First-principles data

C6Fe21VW (space group F-43m, No. 216) by DFT-PBE → unit-cell volume 1144 Å³, number of atoms in the cell 116, volume per atom 9.860 Å³
As4BrLa5 (space group I4/m, No. 87) by r2SCAN+rVV10 → unit-cell volume (20 atoms) 584.0 Å³
InO6Y3 (space group R-3, No. 148) by r2SCAN0 → unit-cell volume (hexagonal axes, 60 atoms) 855.6 Å³, volume per atom 14.26 Å³
C2Lu4PSn (space group P-6m2, No. 187) by DFT-PBEsol → unit-cell volume 149.4 Å³, number of atoms in the cell 8